{"formula": "HfSi5N8", "sg": "Pm", "xc": "DFT (PBE)", "conventional cell volume [Å³]": 162.8, "number of atoms in the cell": 14}